La₄Zn₃Si (space group P4/mmm)
functional: r²SCAN
spectral width of the hyperbolic regime: 0.00 eV
average imaginary part of the interband relative permittivity (800–2500 nm): 42

Sr3Au8Sn3 (space group Pnnm)
functional: r²SCAN
spectral width of the hyperbolic regime: 0.00 eV
average imaginary part of the interband relative permittivity (800–2500 nm): 43

Ta₅VMo₆ (space group Immm)
functional: r²SCAN
spectral width of the hyperbolic regime: 0.00 eV
average imaginary part of the interband relative permittivity (800–2500 nm): 31

BaNi2Si2 (space group Cmcm)
functional: r²SCAN
spectral width of the hyperbolic regime: 0.00 eV
average imaginary part of the interband relative permittivity (800–2500 nm): 19

Ca2MgIn (space group Cmcm)
functional: r²SCAN
spectral width of the hyperbolic regime: 0.00 eV
average imaginary part of the interband relative permittivity (800–2500 nm): 43

Sr₂LaZn₉ (space group R-3m)
functional: r²SCAN
spectral width of the hyperbolic regime: 0.00 eV
average imaginary part of the interband relative permittivity (800–2500 nm): 53

MgPt₂In₂ (space group Pmmn)
functional: r²SCAN
spectral width of the hyperbolic regime: 0.00 eV
average imaginary part of the interband relative permittivity (800–2500 nm): 30

Zr₃NbRh₂ (space group P4/mmm)
functional: r²SCAN
spectral width of the hyperbolic regime: 0.00 eV
average imaginary part of the interband relative permittivity (800–2500 nm): 53

ordered LaGe₁.₅Si₀.₅ (space group Pmm2)
functional: r²SCAN
spectral width of the hyperbolic regime: 0.00 eV
average imaginary part of the interband relative permittivity (800–2500 nm): 36

NiCu4 (space group R-3m)
functional: r²SCAN
spectral width of the hyperbolic regime: 0.00 eV
average imaginary part of the interband relative permittivity (800–2500 nm): 28

Ba2CaYTe4 (space group P2/m)
functional: r²SCAN+rVV10
spectral width of the hyperbolic regime: 0.00 eV
average imaginary part of the interband relative permittivity (800–2500 nm): 0.74

Mg₂Ni₃Al (space group R-3m)
functional: r²SCAN
spectral width of the hyperbolic regime: 0.00 eV
average imaginary part of the interband relative permittivity (800–2500 nm): 54

LaAu₂Ga₂ (space group P4/nmm)
functional: r²SCAN
spectral width of the hyperbolic regime: 0.00 eV
average imaginary part of the interband relative permittivity (800–2500 nm): 33

YZrRh (space group Pmmn)
functional: r²SCAN
spectral width of the hyperbolic regime: 0.00 eV
average imaginary part of the interband relative permittivity (800–2500 nm): 35

Sr₂RhZn₃ (space group Pmm2)
functional: r²SCAN
spectral width of the hyperbolic regime: 0.00 eV
average imaginary part of the interband relative permittivity (800–2500 nm): 31

SrPd₄GaSn₂ (space group R-3m)
functional: r²SCAN
spectral width of the hyperbolic regime: 0.00 eV
average imaginary part of the interband relative permittivity (800–2500 nm): 18

Ni₂Sn₂Sb (space group P2₁/m)
functional: r²SCAN
spectral width of the hyperbolic regime: 0.00 eV
average imaginary part of the interband relative permittivity (800–2500 nm): 47

Pd₂AgGa₈ (space group C2/m)
functional: r²SCAN
spectral width of the hyperbolic regime: 0.00 eV
average imaginary part of the interband relative permittivity (800–2500 nm): 69

CaGa₆Al₂ (space group Immm)
functional: r²SCAN
spectral width of the hyperbolic regime: 0.00 eV
average imaginary part of the interband relative permittivity (800–2500 nm): 51

La₆N₃SeS₂ (space group C2/m)
functional: r²SCAN
spectral width of the hyperbolic regime: 0.00 eV
average imaginary part of the interband relative permittivity (800–2500 nm): 10

CaYAg₆ (space group C2/m)
functional: r²SCAN
spectral width of the hyperbolic regime: 0.00 eV
average imaginary part of the interband relative permittivity (800–2500 nm): 36

CaPd₆Sb₄ (space group P-6m2)
functional: r²SCAN
spectral width of the hyperbolic regime: 0.00 eV
average imaginary part of the interband relative permittivity (800–2500 nm): 43

CsTl₆Bi₂ (space group P4/mmm)
functional: r²SCAN+rVV10
spectral width of the hyperbolic regime: 0.00 eV
average imaginary part of the interband relative permittivity (800–2500 nm): 31

Sc₅NiGa₂ (space group Pbam)
functional: r²SCAN
spectral width of the hyperbolic regime: 0.00 eV
average imaginary part of the interband relative permittivity (800–2500 nm): 39

Th3Al2C2 (space group I4/mmm)
functional: r²SCAN
spectral width of the hyperbolic regime: 0.00 eV
average imaginary part of the interband relative permittivity (800–2500 nm): 29

Y₂In₃Si₂ (space group C2/m)
functional: r²SCAN
spectral width of the hyperbolic regime: 0.00 eV
average imaginary part of the interband relative permittivity (800–2500 nm): 42

Li₄Ag₄Au (space group I4/mmm)
functional: r²SCAN
spectral width of the hyperbolic regime: 0.00 eV
average imaginary part of the interband relative permittivity (800–2500 nm): 38

MgIr3In2 (space group P4/mmm)
functional: r²SCAN
spectral width of the hyperbolic regime: 0.00 eV
average imaginary part of the interband relative permittivity (800–2500 nm): 21

ScGa₃Al₂ (space group Cmmm)
functional: r²SCAN
spectral width of the hyperbolic regime: 0.00 eV
average imaginary part of the interband relative permittivity (800–2500 nm): 75

LaIrAl4 (space group Cmcm)
functional: r²SCAN
spectral width of the hyperbolic regime: 0.00 eV
average imaginary part of the interband relative permittivity (800–2500 nm): 40

YMg4Zn2 (space group Cmmm)
functional: r²SCAN
spectral width of the hyperbolic regime: 0.00 eV
average imaginary part of the interband relative permittivity (800–2500 nm): 36

La3Rh2CuIn3 (space group P-62m)
functional: r²SCAN
spectral width of the hyperbolic regime: 0.00 eV
average imaginary part of the interband relative permittivity (800–2500 nm): 34